DFT results

NdAlSi (I41md)
functional: PBEsol, quasi-harmonic to first order, at constant pressure
heat capacity at constant pressure at 300 K by PBEsol: 68.1 J/(mol K)

Zn₃Be₄Cu₇ (P4/mmm, #123)
functional: PET-MAD corrected by r2SCAN, by thermodynamic integration
melting point: 860 K
heat of fusion by a potential corrected by DFT: 141 kJ/mol
change of volume on melting by a potential corrected by DFT: 3.7 %

CaN₈ (Im3̄m, #229)
functional: r2SCAN, harmonic, at constant volume
harmonic heat capacity at 298 K by r2SCAN: 171.9 J/(mol K)

KH (Fm-3m)
functional: LDA
remark: doubtful
mean linear thermal expansion coefficient at 300 K: 29.25 10⁻⁶/K
mean Grüneisen parameter at 300 K: 1.043
heat capacity at constant pressure at 300 K: 37.56 J/(mol K)
entropy at 298.15 K: 48.02 J/(mol K)
experiment: linear thermal expansion coefficient = 39 10⁻⁶/K (293 to 673 K), heat capacity = 37.91 J/(mol K)